{"compound": "B4 zinc monoxide", "method": "r2SCAN meta-GGA", "unit cell volume (Z = 2) [Å³]": 47.24}
{"compound": "In3AlGa2P3Sb3", "space_group": "P31m", "method": "r2SCAN meta-GGA", "volume of the conventional unit cell [Å³]": 327.8, "number of atoms in the cell": 12, "volume per atom [Å³]": 27.32}
{"compound": "Ba2 P1 Rh1", "space_group": "Amm2, #38", "method": "r²SCAN+rVV10", "cell volume V [Å³]": 226.2, "number of formula units Z": 2}
{"compound": "Ag3 Au1", "space_group": "Cmcm, #63", "method": "PET-OMat-S (machine-learned potential)", "unit cell volume (16 atoms) [Å³]": 285.6, "volume per atom [Å³]": 17.85}
{"compound": "Al1 In1 P2", "space_group": "Ima2, #46", "method": "DFT (PBEsol)", "unit cell volume [Å³]": 729.0, "number of formula units Z": 8, "volume per atom [Å³]": 22.78}
{"compound": "CmS", "space_group": "Fm-3m, #225", "method": "r2SCAN meta-GGA", "unit cell volume (8 atoms) [Å³]": 178.2}
{"compound": "Ca1 Li1 N1 Sn1", "space_group": "I4mm, #107", "method": "r2SCAN meta-GGA", "conventional cell volume [Å³]": 139.4, "number of atoms in the cell": 8}
{"compound": "VTe3", "space_group": "Cmcm", "method": "r²SCAN+rVV10", "volume of the conventional unit cell [Å³]": 403.5, "number of formula units Z": 4}
{"compound": "Co7 Gd9 In14", "space_group": "Fm-3m, #225", "method": "PBE+U", "unit cell volume [Å³]": 2712, "number of formula units Z": 4, "volume per atom [Å³]": 22.60}
{"compound": "zinc diazide", "space_group": "C2, #5", "method": "r2SCAN meta-GGA", "cell volume V [Å³]": 394.5, "number of formula units Z": 4, "volume per atom [Å³]": 14.09}
{"compound": "stannite-type CZGeS", "method": "SevenNet-0 (machine-learned potential)", "unit-cell volume [Å³]": 305.0, "number of formula units Z": 2}
{"compound": "CsAlF4", "space_group": "I-4m2", "method": "DFT (PBEsol)", "unit-cell volume [Å³]": 229.8, "number of atoms in the cell": 12}
{"compound": "diphosphorus trisulfide", "space_group": "Pnma, #62", "method": "rev-vdW-DF2", "unit cell volume (20 atoms) [Å³]": 399.6}
{"compound": "alpha-wolfram", "method": "GFN1-xTB (tight binding)", "unit cell volume (2 atoms) [Å³]": 34.16}
{"compound": "Hf2RuVO8", "space_group": "Cmm2", "method": "MACE-MPA-0 (machine-learned potential)", "volume of the unit cell (24 atoms) [Å³]": 282.2}
{"compound": "NaBeBr3", "space_group": "C2/c", "method": "r²SCAN+rVV10", "unit-cell volume (40 atoms) [Å³]": 1026}